With PBE, we obtain for CuMnCl4 (space group I-4) a maximum on-site magnetic moment of 3.56 μ_B, a saturation magnetization of 0.25 T and an energetic preference for ferromagnetism over the lowest-lying alternative ordering of 6 meV per magnetic atom.

With PBE, we obtain for the (101) Ni1 V1 surface (space group #123) (no spin) a work function of 4.81 eV.

With PBE, we obtain for Ta4Ir7Si6 (space group Im-3m) a ρ_calc of 14.58 g/cm3, a crystal binding energy relative to isolated atoms of 7.05 eV/atom and a N(EF) of 1.13 per eV per atom.

With PBEsol, Reuss's bound at 300 K, we obtain for N4 Na1 Zr3 (space group #221) a Reuss lower bound on the bulk modulus at T = 300 K from GGA-PBEsol of 223.1 GPa.